Computed values

With r2SCAN+rVV10, we obtain for Np2ZrS6 (space group C2/m, monoclinic) a zirconium electric field gradient (Vzz) of 3.52 ×10²¹ V/m², an asymmetry parameter η of the Zr EFG tensor of 0.24, an unsigned quadrupole coupling constant (QCC) of Zr of 15.0 MHz and a highest nuclear quadrupole resonance frequency of zirconium of 4.44 MHz.
With r²SCAN, we obtain for RbBa2(N3)5 (space group P2/c, monoclinic) a rubidium electric field gradient (Vzz) of -3.96 ×10²¹ V/m², an asymmetry parameter η of the Rb EFG tensor of 0.06, an unsigned quadrupole coupling constant (QCC) of Rb of 12.8 MHz, a highest nuclear quadrupole resonance frequency of rubidium of 6.40 MHz, a barium electric field gradient (Vzz) of 3.23 ×10²¹ V/m² and an asymmetry parameter η of the Ba EFG tensor of 1.
Calculations on Ca2Mg2Al15 (space group R-3m) with r²SCAN yield a calcium electric field gradient (Vzz) of 0.72 ×10²¹ V/m², an asymmetry parameter η of the Ca EFG tensor of 0.00, an unsigned quadrupole coupling constant (QCC) of Ca of 0.709 MHz, a highest nuclear quadrupole resonance frequency of calcium of 0.152 MHz, a magnesium electric field gradient (Vzz) of 0.20 ×10²¹ V/m² and an asymmetry parameter η of the Mg EFG tensor of 0.00.
With r²SCAN, we obtain for Ba3InGa2O8 (space group C2/m) an indium electric field gradient (Vzz) of 4.49 ×10²¹ V/m², an asymmetry parameter η of the In EFG tensor of 0.89, an unsigned quadrupole coupling constant (QCC) of In of 83.8 MHz, a highest nuclear quadrupole resonance frequency of indium of 13.0 MHz, a gallium electric field gradient (Vzz) of -2.72 ×10²¹ V/m² and an asymmetry parameter η of the Ga EFG tensor of 0.24.
With r²SCAN, we obtain for La2Au6Al3 (space group R-3c) a lanthanum electric field gradient (Vzz) of 6.69 ×10²¹ V/m², an asymmetry parameter η of the La EFG tensor of 0.00, an unsigned quadrupole coupling constant (QCC) of La of 33.3 MHz, a highest nuclear quadrupole resonance frequency of lanthanum of 7.14 MHz, an aluminum electric field gradient (Vzz) of -1.17 ×10²¹ V/m² and an asymmetry parameter η of the Al EFG tensor of 0.50.
With r²SCAN, we obtain for Ra2ZnTeO6 (space group Fm-3m, cubic) a radium electric field gradient (Vzz) of 0.00 ×10²¹ V/m², a zinc electric field gradient (Vzz) of 0.00 ×10²¹ V/m², a tellurium electric field gradient (Vzz) of 0.00 ×10²¹ V/m², an oxygen electric field gradient (Vzz) of 14.0 ×10²¹ V/m², an asymmetry parameter η of the O EFG tensor of 0.00 and an unsigned quadrupole coupling constant (QCC) of O of 8.66 MHz.
With r²SCAN, we obtain for lead uranate (space group C2/c, monoclinic) a lead electric field gradient (Vzz) of -27.9 ×10²¹ V/m², an asymmetry parameter η of the Pb EFG tensor of 0.29, a uranium electric field gradient (Vzz) of 21.8 ×10²¹ V/m² and an asymmetry parameter η of the U EFG tensor of 0.19.
With r²SCAN, we obtain for AgAu2Bi2 (space group P4/mbm, tetragonal) a silver electric field gradient (Vzz) of 6.92 ×10²¹ V/m², an asymmetry parameter η of the Ag EFG tensor of 0.00, a bismuth electric field gradient (Vzz) of 5.37 ×10²¹ V/m², an unsigned quadrupole coupling constant (QCC) of Bi of 54.8 MHz and a highest nuclear quadrupole resonance frequency of bismuth of 9.06 MHz.
With r²SCAN, we obtain for Fe2Pt5 (space group C2/c) an iron electric field gradient (Vzz) of -1.20 ×10²¹ V/m² and an asymmetry parameter η of the Fe EFG tensor of 0.81.
With r²SCAN, we obtain for Ag6Se2S (space group P4_2/mnm, tetragonal) a selenium electric field gradient (Vzz) of -16.2 ×10²¹ V/m², an asymmetry parameter η of the Se EFG tensor of 0.98, a sulfur electric field gradient (Vzz) of -5.66 ×10²¹ V/m², an asymmetry parameter η of the S EFG tensor of 0.60, an unsigned quadrupole coupling constant (QCC) of S of 9.49 MHz and a highest nuclear quadrupole resonance frequency of sulfur of 5.02 MHz.
With r²SCAN, we obtain for La2NiCu3 (space group Pmm2, orthorhombic) a nickel electric field gradient (Vzz) of 4.27 ×10²¹ V/m², an asymmetry parameter η of the Ni EFG tensor of 0.28, an unsigned quadrupole coupling constant (QCC) of Ni of 16.7 MHz and a highest nuclear quadrupole resonance frequency of nickel of 8.47 MHz.
With r²SCAN, we obtain for BaZn5Ga7 (space group Imm2) a barium electric field gradient (Vzz) of -1.20 ×10²¹ V/m², an asymmetry parameter η of the Ba EFG tensor of 0.47, an unsigned quadrupole coupling constant (QCC) of Ba of 6.86 MHz and a highest nuclear quadrupole resonance frequency of barium of 3.56 MHz.
With r²SCAN, we obtain for LaY2Al (space group Amm2) a lanthanum electric field gradient (Vzz) of -9.07 ×10²¹ V/m², an asymmetry parameter η of the La EFG tensor of 0.88, an unsigned quadrupole coupling constant (QCC) of La of 45.2 MHz and a highest nuclear quadrupole resonance frequency of lanthanum of 8.88 MHz.
Calculations on Hf2FeCo2 (space group Immm, orthorhombic) with r²SCAN yield a cobalt electric field gradient (Vzz) of 4.80 ×10²¹ V/m², an asymmetry parameter η of the Co EFG tensor of 0.39, an unsigned quadrupole coupling constant (QCC) of Co of 48.7 MHz and a highest nuclear quadrupole resonance frequency of cobalt of 10.3 MHz.
Calculations on VCrGe (space group Pnma, orthorhombic) with r²SCAN yield a vanadium electric field gradient (Vzz) of 0.41 ×10²¹ V/m², an asymmetry parameter η of the V EFG tensor of 0.64, an unsigned quadrupole coupling constant (QCC) of V of 0.513 MHz, a highest nuclear quadrupole resonance frequency of vanadium of 0.105 MHz, a chromium electric field gradient (Vzz) of 2.89 ×10²¹ V/m² and an asymmetry parameter η of the Cr EFG tensor of 0.43.
With r2SCAN+rVV10, we obtain for KAgSe (space group P4/nmm, tetragonal) a selenium electric field gradient (Vzz) of 6.29 ×10²¹ V/m² and an asymmetry parameter η of the Se EFG tensor of 0.00.